Q: What does r²SCAN give for VWN<sub>3</sub> (Pmc2<sub>1</sub>, no. 26)?
A: The cell volume V (Z = 8) is 387.2 Å³.